Computed values

r²SCAN run on Ag2BiCuF8 (space group P-1, No. 2) finished: total magnetic moment per atom = 0.00 μ_B/atom
r2SCAN+U run on NaInNpBr6 (space group P-31c) finished: absolute value of the nuclear quadrupole coupling constant of indium = 2.87 MHz, highest zero-field quadrupole resonance frequency of the In nuclei = 0.478 MHz, V_zz at the Br nucleus = 12.2 ×10²¹ V/m², asymmetry parameter of the electric field gradient at Br = 0.63, absolute value of the nuclear quadrupole coupling constant of bromine = 91.1 MHz, highest zero-field quadrupole resonance frequency of the Br nuclei = 48.5 MHz
r²SCAN run on aluminium nitride, substitutional Si on the Al site paired with substitutional C on the N site finished: minimum energy found with respect to the nearest pair for charge 0 and defect–defect distance 3.08 Å = 0.86 eV, minimum energy found with respect to the nearest pair for charge 0 and defect–defect distance 3.64 Å = 0.80 eV, minimum energy found with respect to the nearest pair for charge 0 and defect–defect distance 4.37 Å = 0.79 eV
r²SCAN run on Cd6HfO8 (space group Fm-3m, No. 225) finished: frequency of the lowest Γ-point optical mode (negative values denote imaginary frequencies) = 56.27 cm^-1
HSE06 run on non-crystalline NbO (atomic ratio Nb:O = 28.6:71.4), Cu in an interstitial position, mean over sites (remark: this method missed its lab check; a learned potential made the glass) finished: vertical charge transition level above the VBM, charge +3 to +2 = 2.25 eV, E_CBM − ε_vert(+3→+2) = 2.07 eV, vertical charge transition level above the VBM, charge +2 to +1 = 4.01 eV, E_CBM − ε_vert(+2→+1) = 0.31 eV, vertical charge transition level above the VBM, charge +1 to +2 = 1.10 eV, E_CBM − ε_vert(+1→+2) = 3.22 eV
r2SCAN+rVV10 run on Na2TeBr6 (space group R-3, No. 148) finished: pressure derivative of the band gap = -96.3 meV/GPa, calculated slope of E_g versus the natural logarithm of volume = 1.30 eV, calculated change in the smallest direct energy gap per unit volumetric strain = 0.83 eV, bulk modulus under hydrostatic loading = 13.5 GPa
r²SCAN run on NaLi3Zn4F12 (space group Im-3) finished: average volume per atom = 10.8 Å³ per atom
r²SCAN run on CsCuSnF6 (space group P312) finished: conduction-band density-of-states effective mass = 0.70 mₑ, N_c at 300 K = 1.5e+19 cm⁻³, CB1–CB2 separation = 3.36 eV, energy offset between the first and second valence bands = 0.00 eV